Calculated properties

According to hybrid DFT (HSE06), Ge incorporated on the Si site in amorphous HfSiO4 (remark: this method failed its lab check; a learned potential made the glass; the carrier often lies away from the defect) has a standard deviation of the (+1/0) charge transition level above the VBM across sites of 0.30 eV.

According to r2SCAN with HSE06 band edges, F incorporated on the Se sublattice in CdAg2SiSe2S2 (space group C2, monoclinic) has a luminescence band width at room temperature for capture of a hole by the defect with charge -1 of 0.30 eV.

According to DFT (r2SCAN), Li2Ti6O13 (space group C2/m) has a phonon contribution to the Helmholtz free energy (T = 50 K) of 73 meV atom⁻¹, a phonon contribution to the Helmholtz free energy (T = 100 K) of 72 meV atom⁻¹, a phonon contribution to the Helmholtz free energy (T = 200 K) of 65 meV atom⁻¹, a phonon contribution to the Helmholtz free energy (T = 298 K) of 52 meV atom⁻¹, a phonon contribution to the Helmholtz free energy (T = 600 K) of -25 meV atom⁻¹ and a phonon contribution to the Helmholtz free energy (T = 1000 K) of -182 meV atom⁻¹.

At the DFT (r2SCAN) level, Ag2Nb4O11 (space group Cc) (at 300 K) shows a median free path ℓ of the phonons that carry heat of 1.2 nm, a median heat-carrier speed of 1.8 km s⁻¹ and a τ_median of heat-conducting phonons of 0.57 ps.

According to DFT (r2SCAN), Mo12VSi23 (space group P1, triclinic) has a compression modulus of 219 GPa.

At the r2SCAN+rVV10 level, Sr2Ag4BiSb3 (space group P-4m2) shows an imaginary part of the dielectric constant due to interband transitions at 3 eV of 16 and an imaginary part of the dielectric constant due to interband transitions at 5 eV of 6.0.

At the r2SCAN shifted to the HSE06 gap level, CsRb2ZnH5 (space group I4/mcm) shows a n_∞ of 1.71, a high-frequency dielectric constant ε_∞ of 2.92, a n(589 nm) of 1.75, a birefringence in the long-wavelength limit of 0.023, a birefringence value (Δn) at λ = 589 nm of 0.025 and a ν_d of 23.

At the r2SCAN+rVV10 level, K2MnP2S6 (space group P21/c) shows a compression modulus of 22 GPa.

At the r2SCAN+rVV10 level, Fm-3m Pt(111) on F-43m CdS(111)A shows a minimum interfacial distance of 2.23 Å and an interface dipole (ID) of 0.161 eV.

According to DFT (PBEsol), Co3B2 (space group Imma, orthorhombic) has a cell volume per atom of 9 Å^3/atom.

According to DFT (r2SCAN), CsCl-type HgMn has a slope of ln(magnetic moment) vs. ln(volume) of 0.38 and a K of 79.0 GPa.

According to DFT (r2SCAN), ZrNaRb2OF5 (space group I4mm, tetragonal) has a cell volume per atom of 16 Å^3/atom.